First-principles data

Within r²SCAN, tetragonal lithium cobalt arsenide LiCoAs (space group P4/nmm) is found to have a unit cell volume of 86.10 Å³ and a number of formula units Z of 2. FrAg2CuTeS (space group Cm) was studied in HSE06, where its cell volume V (Z = 2) equals 440.9 Å³. Within r²SCAN+U, orthorhombic cesium nickel fluoride Cs4Ni3F10 (space group Cmce) is found to have a unit cell volume (Z = 4) of 1221 Å³. rhombohedral lanthanum yttrium aluminum oxide LaYAl2O6 (space group R32) was studied in SevenNet-l3i5+D3(BJ) (machine-learned potential), where its volume of the conventional unit cell (hexagonal axes, Z = 3) equals 317.8 Å³ and its volume per atom equals 10.59 Å³. Within N12, anatase-type ZrO2 (space group I41/amd) is found to have a unit cell volume of 168.4 Å³ and a number of atoms in the cell of 12. Within r²SCAN, tetragonal sodium lanthanum rhodium hydride NaLaRhH5 (space group P4/nmm) is found to have a unit cell volume of 204.2 Å³, a number of atoms in the cell of 16 and a volume per atom of 12.76 Å³. rhombohedral Ga5P2Sb3 (space group R3m) was studied in r²SCAN, where its conventional cell volume (hexagonal axes) equals 759.3 Å³, its number of formula units Z equals 3 and its volume per atom equals 25.31 Å³. Within r²SCAN, trigonal RbKSeS (space group P3m1) is found to have a cell volume of 139.7 Å³, a number of formula units Z of 1 and a volume per atom of 34.91 Å³. CsAuZnSe2 (space group Cmme) was studied in PET-MAD-S 1.6 (machine-learned potential), where its cell volume (20 atoms) equals 585.8 Å³. Within optB88-vdW, Zr2PdAl3 (space group R-3m) is found to have a unit-cell volume (hexagonal axes) of 318.3 Å³ and a number of atoms in the cell of 18. monoclinic Ti-Mo compound TiMo3 (space group P2/m) was studied in LDA, where its cell volume V equals 59.86 Å³ and its number of atoms in the cell equals 4. Within SevenNet-l3i5 (machine-learned potential), monoclinic ScInSi2O7 (space group C2) is found to have a unit-cell volume of 267.1 Å³ and a number of formula units Z of 2. Within MACE-MPA-0 (machine-learned potential), tetragonal Y-Pt-Al compound YPt5Al2 (space group I4/mmm) is found to have a volume of the unit cell of 256.1 Å³ and a number of atoms in the cell of 16. Within r²SCAN, BiSeI (space group Pnma) is found to have a volume of the conventional unit cell (Z = 4) of 420.9 Å³. tetragonal hafnium titanium bismuth antimonide Hf2Ti2BiSb (space group I4mm) was studied in HSE06, where its cell volume (12 atoms) equals 247.2 Å³. hexagonal Co-Al compound Co2Al5 (space group P63/mmc) was studied in revTPSS, where its unit-cell volume equals 376.3 Å³ and its number of atoms in the cell equals 28. Within r²SCAN, rhombohedral vanadium niobium nitride V4NbN5 (space group R-3m) is found to have a unit cell volume (hexagonal axes) of 271.3 Å³ and a number of formula units Z of 3. Within r²SCAN+D4, orthorhombic LuOBr (space group Pmmn) is found to have a unit cell volume of 136.8 Å³ and a number of atoms in the cell of 6. chalcopyrite CuGaTe2 (space group I-42d) was studied in HSE06+D3, where its volume of the unit cell (Z = 4) equals 419.8 Å³. MgZrN2 (space group R-3m) was studied in r²SCAN, where its unit cell volume (hexagonal axes) equals 137.6 Å³ and its number of formula units Z equals 3. Within r²SCAN, orthorhombic Y2Mn2O5N (space group Pmn21) is found to have a volume of the unit cell of 216.6 Å³ and a number of atoms in the cell of 20. Fr2S3 (space group Cmc21) was studied in r²SCAN, where its cell volume equals 742.3 Å³, its number of atoms in the cell equals 20 and its volume per atom equals 37.12 Å³. CsKSbCl6 (space group P-1) was studied in HSEsol, where its volume of the conventional unit cell equals 553.7 Å³ and its number of atoms in the cell equals 18. Within r²SCAN, PaAs (space group Fm-3m) is found to have a volume of the conventional unit cell (8 atoms) of 193.3 Å³.